DFT results

1L-PtSe2/Ir (111) interface by r2SCAN+rVV10 => unrelaxed W_sep 1.65 J/m^2, interfacial spacing 2.32 Å, work function Φ of the contact 5.63 eV, change in E_vac after adding the 2D layer -0.538 eV
1L-TiS3/TiN (100) interface by r2SCAN+rVV10 => unrelaxed W_sep 1.06 J/m^2, interfacial spacing 2.82 Å, work function Φ of the contact 2.89 eV, change in E_vac after adding the 2D layer 1.96 eV
1L-Sb2Te3/Pt (111) interface by r2SCAN+rVV10 => unrelaxed W_sep 1.69 J/m^2, interfacial spacing 2.29 Å, work function Φ of the contact 5.82 eV, change in E_vac after adding the 2D layer -1.19 eV
1L-GeSe/IrTe2 interface by r2SCAN+rVV10 => unrelaxed W_sep 0.397 J/m^2, interfacial spacing 3.25 Å, work function Φ of the contact 5.07 eV, change in E_vac after adding the 2D layer -0.203 eV
monolayer α-In2Se3 (tetrahedral In down) on Au(111) by r2SCAN+rVV10 => unrelaxed W_sep 0.518 J/m^2, interfacial spacing 2.84 Å, work function Φ of the contact 5.19 eV, change in E_vac after adding the 2D layer 0.657 eV
1L-α-In2Se3 (octahedral In down)/As (01-12) interface by r2SCAN+rVV10 => unrelaxed W_sep 0.356 J/m^2, interfacial spacing 3.29 Å, work function Φ of the contact 4.62 eV, change in E_vac after adding the 2D layer -0.757 eV
1L-MoSSe (S side down)/NiSi2 (110) interface by r2SCAN+rVV10 => unrelaxed W_sep 0.378 J/m^2, interfacial spacing 3.175 Å, work function Φ of the contact 5.033 eV, change in E_vac after adding the 2D layer -0.688 eV
1L-MoSi2N4/Hf (10-10) interface by r2SCAN+rVV10 => unrelaxed W_sep 0.804 J/m^2, interfacial spacing 2.50 Å, work function Φ of the contact 4.03 eV, change in E_vac after adding the 2D layer -0.605 eV
1L-MoSSe (S side down)/Al (110) interface by r2SCAN+rVV10 => unrelaxed W_sep 0.777 J/m^2, interfacial spacing 2.406 Å, work function Φ of the contact 4.095 eV
monolayer α-In2Se3 (tetrahedral In down) on Ta(110) by r2SCAN+rVV10 (remark: the sheet didn't stay whole) => unrelaxed W_sep 5.527 J/m^2, interfacial spacing 1.934 Å, work function Φ of the contact 4.972 eV, change in E_vac after adding the 2D layer 0.506 eV
1L-GaSe/PtTe2 interface by r2SCAN+rVV10 => unrelaxed W_sep 0.226 J/m^2, interfacial spacing 3.622 Å, work function Φ of the contact 4.417 eV, change in E_vac after adding the 2D layer -0.088 eV
1L-PtSe2/Ni (100) interface by r2SCAN+rVV10 => unrelaxed W_sep 1.86 J/m^2, interfacial spacing 2.06 Å, work function Φ of the contact 5.10 eV, change in E_vac after adding the 2D layer -0.0614 eV